Simulation summary

formula & symmetry & functional & result \\
\hline
TaN (11$\bar{2}$0) (P$\bar{6}$2m)/As$_{2}$O$_{5}$ (100) interface & - & r²SCAN+rVV10 & d$_{min}$ (film–substrate) 1.96 Å \\
Zn$_{2}$ULaSb$_{2}$O$_{2}$ & P4mm, #99 & DFT-r2SCAN & energy above the ground-state hull 56 meV atom⁻¹; cohesive energy per atom 4.64 eV atom⁻¹; density 7.80 g/cm³; formation energy per atom including spin-orbit coupling -1.734 eV atom⁻¹ \\